crystal & symmetry & method & remark & result \\
\hline
Li$_{15}$Pb$_{4}$ & I$\bar{4}$3d, No. 220 & r2SCAN meta-GGA & - & volume of the unit cell 1476 Å³; number of formula units Z 4 \\
Ba$_{3}$Al$_{5}$ & P6$_{3}$/mmc, No. 194 & r2SCAN meta-GGA & - & volume of the unit cell 469.4 Å³; number of formula units Z 2 \\
YSc$_{2}$P$_{3}$ & P4/mmm, No. 123 & r2SCAN meta-GGA & - & unit-cell volume (12 atoms) 243.8 Å³ \\
TiNbSi & P4/nmm, No. 129 & optB88-vdW & - & unit-cell volume 100.4 Å³; number of atoms in the cell 6 \\
HgMnS$_{2}$ & R3m, No. 160 & DFT (PBEsol) & not the ground state & cell volume V (hexagonal axes, 12 atoms) 277.6 Å³; volume per atom 23.14 Å³ \\
LiMnIrH6 & F-43m & r2SCAN meta-GGA & - & unit cell volume 286.2 Å³; number of formula units Z 4 \\
InGa$_{6}$N$_{7}$ & R3m, No. 160 & r2SCAN meta-GGA & - & volume of the unit cell (hexagonal axes, Z = 3) 501.7 Å³ \\
Au$_{6}$ZnCu & P4/mmm, No. 123 & DFT (PBEsol) & - & volume of the unit cell (Z = 1) 127.7 Å³; volume per atom 15.96 Å³ \\
Rb$_{2}$InGaAs$_{2}$O & Cm, No. 8 & HSE06 hybrid DFT & - & unit cell volume (Z = 2) 370.1 Å³ \\
LaRh(BO3)2 & R-3 & r2SCAN meta-GGA & - & conventional cell volume (hexagonal axes, Z = 3) 339.9 Å³; volume per atom 11.33 Å³ \\
Li$_{5}$AsO$_{5}$ & C2/m, No. 12 & HSE06 hybrid DFT & - & conventional cell volume 189.6 Å³; number of formula units Z 2 \\
Li$_{2}$PtIn & F$\bar{4}$3m, No. 216 & SevenNet-l3i5 (machine-learned potential) & - & volume of the conventional unit cell (16 atoms) 261.3 Å³ \\
Sr$_{3}$Ag$_{4}$In$_{2}$ & C2/m, No. 12 & r2SCAN meta-GGA & - & unit cell volume (18 atoms) 496.6 Å³ \\
BiSbOSe$_{2}$ & C2/m, No. 12 & HSE06+D3 & - & volume of the conventional unit cell (Z = 4) 458.6 Å³ \\
Sc$_{3}$ThTiCN$_{4}$ & C2/m, No. 12 & r2SCAN meta-GGA & - & unit cell volume 506.4 Å³; number of atoms in the cell 40 \\
AlH5 & P2/m & r2SCAN+rVV10 & - & unit cell volume 55.86 Å³; number of formula units Z 1 \\
TiNbCCl2 & P3m1 & r2SCAN meta-GGA & - & volume of the unit cell 83.40 Å³; number of atoms in the cell 5; volume per atom 16.68 Å³ \\
Ba$_{2}$NbRuO$_{6}$ & Fm$\bar{3}$m, No. 225 & DFT (PBE) & - & unit cell volume (40 atoms) 540.2 Å³ \\
FePdSb4 & P2/m & r2SCAN meta-GGA & - & cell volume V 132.4 Å³; number of formula units Z 1; volume per atom 22.06 Å³ \\
Mg$_{13}$In$_{3}$ & P$\bar{6}$m2, No. 187 & r2SCAN meta-GGA & - & unit cell volume (16 atoms) 357.4 Å³ \\
Tl$_{2}$SrPaBr$_{8}$ & P2/m, No. 10 & r2SCAN+rVV10 & - & unit cell volume 459.8 Å³; number of atoms in the cell 12 \\
Ge5Si9 & Cm & GFN1-xTB (tight binding) & - & unit cell volume 638.7 Å³; number of atoms in the cell 28; volume per atom 22.81 Å³ \\
ZrCoBi & F$\bar{4}$3m, No. 216 & r2SCAN meta-GGA & - & cell volume V (12 atoms) 236.6 Å³; volume per atom 19.72 Å³ \\
La$_{2}$YNi$_{9}$ & R$\bar{3}$m, No. 166 & r2SCAN meta-GGA & - & conventional cell volume (hexagonal axes, 36 atoms) 530.3 Å³ \\